First-principles data

crystal	space group	theory	remark	result
YNi₂Al₂	I4/mmm, tetragonal	r2SCAN	-	energy above hull (E_hull) 46 meV per atom; E_coh per atom 4.72 eV per atom; density of states at the Fermi level 0.65 per eV per atom; γ_bare 7.60 mJ/(mol K²); calculated density 5.36 g/cc
Nb₃Mo₃SnGe	R3, rhombohedral	a learned potential, harmonic, at constant volume, on a structure that the potential relaxed and DFT didn't	-	constant-volume heat capacity CV at 298 K (MLIP, harmonic approximation) 185.6 J/(mol K)
ZrTaNb₂	Fm-3m, cubic	r2SCAN	-	minimum optical phonon frequency ω_min at the Γ point (imaginary modes negative) 99.23 cm^-1; mean linear expansion coefficient α at room temperature 8.783 ppm/K; Grüneisen parameter at room temperature 1.853; heat capacity at constant pressure (300 K) 102.80 J/(mol K); entropy S at T = 298.15 K 169.48 J/(mol K)
AuSb2 with Zn on 6 of 16 Sb sites	-	r2SCAN	it fails the test of stability	relative volume of formation -0.98 %; enthalpy of formation -0.0304 eV/atom; energy with respect to the most stable combination of other phases 0.0948 eV/atom
Au₂InAl₃	P-4m2, tetragonal	r2SCAN	-	energy above hull (E_hull) 49 meV per atom; E_coh per atom 3.73 eV per atom; density of states at the Fermi level 0.28 per eV per atom; γ_bare 3.90 mJ/(mol K²); calculated density 8.41 g/cc; formation energy with SOC -0.431 eV per atom
Sr₃Ca₅Mn₄Fe₄O₂₄	Cm, monoclinic	r²SCAN+U	-	energy above hull (E_hull) 33 meV per atom; density of states at the Fermi level 0.10 per eV per atom; γ_bare 9.6 mJ/(mol K²); calculated density 4.94 g/cc
La₆AgGa₂	Immm, orthorhombic	r2SCAN	-	energy above hull (E_hull) 49 meV per atom; E_coh per atom 3.92 eV per atom; density of states at the Fermi level 0.91 per eV per atom; γ_bare 19.26 mJ/(mol K²); calculated density 6.30 g/cc
CsMnAs	P4/nmm	r²SCAN+rVV10	-	heat capacity at constant volume (50 K) 33.6 J/(mol K); heat capacity at constant volume (100 K) 56.7 J/(mol K); heat capacity at constant volume (200 K) 69.3 J/(mol K); heat capacity at constant volume (298 K) 72.3 J/(mol K); heat capacity at constant volume (600 K) 74.1 J/(mol K); heat capacity at constant volume (1000 K) 74.7 J/(mol K)
ZnPd2SiO5	P2221	PET-MAD, harmonic, at constant volume, on a structure that the potential relaxed and DFT didn't	-	constant-volume heat capacity CV at 298 K (MLIP, harmonic approximation) 160.2 J/(mol K)
Ag₅Au₆Ga	Immm, orthorhombic	r2SCAN	-	energy above hull (E_hull) 24 meV per atom; E_coh per atom 3.22 eV per atom; density of states at the Fermi level 0.28 per eV per atom; γ_bare 7.9 mJ/(mol K²); calculated density 14.36 g/cc; formation energy with SOC -0.076 eV per atom
Ag₈Ga₆Sn	R-3, rhombohedral	r2SCAN	-	energy above hull (E_hull) 104 meV per atom; E_coh per atom 2.79 eV per atom; density of states at the Fermi level 0.34 per eV per atom; γ_bare 12.0 mJ/(mol K²); calculated density 8.28 g/cc; formation energy with SOC 0.094 eV per atom
Cu2O(SeO3)	P21/c	r2SCAN	-	heat capacity at constant volume (50 K) 24.5 J/(mol K); heat capacity at constant volume (100 K) 60.2 J/(mol K); heat capacity at constant volume (200 K) 108.5 J/(mol K); heat capacity at constant volume (298 K) 134.4 J/(mol K); heat capacity at constant volume (600 K) 161.7 J/(mol K); heat capacity at constant volume (1000 K) 169.4 J/(mol K)
Ni3PdCu	C2/m	r2SCAN	-	energy above hull (E_hull) 81 meV per atom; E_coh per atom 4.36 eV per atom; density of states at the Fermi level 0.96 per eV per atom; γ_bare 11.35 mJ/(mol K²); calculated density 9.84 g/cc
SrEr₂S₄	Pnma, orthorhombic	r2SCAN	-	heat capacity at constant volume (50 K) 49.0 J/(mol K); heat capacity at constant volume (100 K) 105.0 J/(mol K); heat capacity at constant volume (200 K) 149.8 J/(mol K); heat capacity at constant volume (298 K) 162.4 J/(mol K); heat capacity at constant volume (600 K) 171.5 J/(mol K); heat capacity at constant volume (1000 K) 173.6 J/(mol K)
AlTiPt₆	P4/mmm, tetragonal	PBEsol+DMFT	-	electronic specific-heat coefficient γ 9.752 mJ/(mol K²)
LaTi2Si2C	P4/mmm	PBEsol+DMFT	-	electronic specific-heat coefficient γ 8.100 mJ/(mol K²)